- rhombohedral FeMnN2 (space group R3m): r2SCAN avg. Bader vol. (Mn) 9.3 Å^3, avg. Bader vol. (Fe) 9.4 Å^3, avg. Bader vol. (N) 12.2 Å^3
- cubic HfAg3NaSe4 (space group P-43m): SCAN effective mass of electrons 0.27 m_e
- tetragonal CoMnHf2 (space group P4/mmm): r2SCAN G 79.9 GPa, elastic modulus (E) 205 GPa, Poisson ratio 0.28, theoretical density 12.5 g cm⁻³, modulus of hydrostatic compression 159 GPa, universal anisotropy index (5G_V/G_R + K_V/K_R − 6) 0.33
- Bi2In2O7 (space group Fd-3m): r2SCAN cell volume per atom 13.8 A^3/atom
- tetragonal Pa2FeCdO8 (space group I-4): r2SCAN convex hull distance ΔE_hull 91 meV/atom, cohesive energy 6.20 eV/atom, theoretical density 8.19 g cm⁻³, SOC-corrected formation energy -2.779 eV/atom
- tetragonal Ni6BaP2 (space group P4/mmm): r2SCAN magnetic moment per atom 0.20 μB per atom
- orthorhombic CoF3 (space group C222): r²SCAN+U spacing between the uppermost valence band and the next one of like spin 0.06 eV
- CrP3O9 (space group P21/c): r²SCAN+U bulk modulus B 55 GPa
- hexagonal ZnBaSi (space group P63/mmc): r2SCAN imaginary part of the interband dielectric function at 3 eV 14, imaginary part of the interband dielectric function at 5 eV 7.5
- tetragonal InRb2Br5 (space group I4mm): r²SCAN+rVV10 calculated minimum direct energy gap 2.95 eV
- hexagonal FeSr3N3 (space group P63/m), evaluated at temperature T = 600 K: r2SCAN phonon frequency below which 50% of the heat is carried 45 cm^-1, phonon frequency below which 90% of the heat is carried 120 cm^-1
- Cs3OI (space group Pm-3m), on the lattice of Rb3OI: r2SCAN wavenumber of the lowest-lying optical phonon at the Brillouin zone centre (negative if imaginary) -93.42 cm^-1